First-principles data

Q: What does HSE12s give for the neutral Sc vacancy (V(Sc)) (next to 11 Sc and 1 Ta) in intermetallic Sc8Ta (space group I4/mmm) (27-atom host supercell)?
A: The near-Fermi-level density of states (DOS, window half-width ≈ 0.4 eV) is 1.045 states/eV per atom.

Task: estimate the r2SCAN+rVV10 result for Nb3BrCl7 (space group Cm).
Answer: first-neighbor distance r(Nb–Cl) 2.43 angstrom and first-neighbor distance r(Nb–Br) 2.57 angstrom

Q: What does r²SCAN give for HfNbC (hafnium niobium carbide) (space group Pmn21)?
A: The elastic stiffness constant C11 is 398 GPa, the elastic stiffness constant C12 is 86.3 GPa, the elastic stiffness constant C13 is 153 GPa, the elastic stiffness constant C22 is 290 GPa, the elastic stiffness constant C23 is 206 GPa and the elastic stiffness constant C33 is 316 GPa.

Task: estimate the r²SCAN result for intermetallic Y5Pd6 (space group Cmmm).
Answer: ε1 at 633 nm -1.1 and imaginary dielectric function ε2(633 nm) 16

Q: What does r²SCAN give for B3AlAsSb3 (space group R3m)?
A: The ΔHf is 0.3 eV per atom.

Q: What does r²SCAN give for KAl(NH2)4 (space group C2221)?
A: The K/μ is 1.92, the longitudinal speed of sound is 4.29 km/s, the transverse elastic wave velocity vt is 2.38 km/s, the average sound velocity is 2.65 km/s, the ΘD is 365 K and the glass limit of κ_lat is 1.1 W/m·K.

In the lab, AgGaP2Se6 (β, trigonal) shows a band gap of 1.91 eV.
Q: What does DD-r2SCANH give for AgGaP2Se6 (space group C2)?
A: The calculated band gap is 1.4 eV.

Task: estimate the r2SCAN+rVV10 result for tantalum(110)/cubic zirconia(111) (remark: this method failed a lab check: work of separation).
Answer: interface separation energy 2.30 J/m2

Task: estimate the r²SCAN result for B in place of Ge or Si at the interface of Si0.5Ge0.5 on Si(111) (1.95×10¹⁴ per cm²) (remark: the alloy is an ordered stand-in).
Answer: energy difference ΔE (Ge site in the bulk-like region of Si0.5Ge0.5 minus main interfacial site) -0.02 eV and energy difference ΔE (Si site in the bulk-like region of Si0.5Ge0.5 minus main interfacial site) -0.05 eV

Q: What does r²SCAN give for intermetallic Y5MgAg4 (space group P4/mmm)?
A: The PDOS(EF) of yttrium 4d orbitals per eV per atom of Y is 0.96 and the PDOS(EF) of silver 4d orbitals per eV per atom of Ag is 0.060.

Q: What does PBEsol give for a neutral La vacancy in LaCu2Al3 (space group P6/mmm) (72-atom cell)?
A: The near-Fermi-level density of states (DOS, window half-width ≈ 0.4 eV) is 0.335 states/eV per atom.

Task: estimate the r²SCAN result for La3PtO7 (lanthanum platinum oxide) (space group Cmcm).
Answer: elastic stiffness constant C11 271 GPa, elastic stiffness constant C12 107 GPa, elastic stiffness constant C13 116 GPa, elastic stiffness constant C22 159 GPa, elastic stiffness constant C23 47.2 GPa and elastic stiffness constant C33 213 GPa